r2SCAN and r2SCAN+rVV10 run on zinc indium selenide (ZnIn2Se4) in #111 finished: largest Pockels coefficient = 4.79 pm/V, largest n3r = 86.6 pm/V, largest n3r over the permittivity along the field = 8.18 pm/V
DFT-r2SCAN run on HfFeCoSn in #216 finished: wavelength (dip in reflectance) = 670 nm, reflectance (dip in reflectance) = 41 %
HSE06+SOC run on Sn5TeSe4 in C2/m, electrons finished: highest power factor over relaxation time (300 K) = 18 ×10¹⁰ W/(m K² s), highest power factor over relaxation time (600 K) = 40 ×10¹⁰ W/(m K² s), highest power factor over relaxation time (900 K) = 70 ×10¹⁰ W/(m K² s)
DFT-HSE06 run on vanadium pentoxide (V2O5) in #40 finished: magnetic moment = 0.00 μB/atom
MACE-MPA-0 (machine-learned potential) run on CaAg2GaS4 in #121 finished: shear modulus (Hill average) = 19.19 GPa, Young's modulus (Hill average) = 51.35 GPa, elastic constant C11 = 98.38 GPa, elastic constant C12 = 54.98 GPa, elastic constant C13 = 27.78 GPa, elastic constant C33 = 73.01 GPa
DFT-r2SCAN run on MgNiZn11 in #12 finished: quadrupole coupling size (Ni) = 2.50 MHz, highest NQR line (Ni) = 1.41 MHz
DFT-r2SCAN run on Y2Pt2Te in P-6m2, on the lattice of Y2Ni2Te finished: theoretical band gap = 0.00 eV
r2SCAN+rVV10 run on ZrTiO4 glass (remark: a learned potential made the glass) finished: Cahill-Pohl minimum thermal conductivity at 300 K = 1.2 W/(m K), Cahill-Pohl minimum thermal conductivity at high temperature = 1.4 W/(m K), longitudinal speed of sound = 6.37 km/s, transverse speed of sound = 3.26 km/s
DFT-r2SCAN run on Fe8Co2Ga in #12 finished: magnetic moment = 2.27 μB/atom
DFT-r2SCAN run on ThRhAl in P-62m finished: interband ε2 (3 eV) = 16, interband ε2 (5 eV) = 10
r2SCAN+rVV10 run on trigonal Sm2O2S(01-11) covered by cubic BaO(100) finished: work of separation = 0.830 J/m², shortest distance across = 2.32 Å, interface dipole = -2.31 eV
DFT-r2SCAN run on CaLa3Zn4 in #123 finished: mean Bader basin volume (Ca) = 15.4 Å³, mean Bader basin volume (La) = 25.9 Å³, mean Bader basin volume (Zn) = 28.8 Å³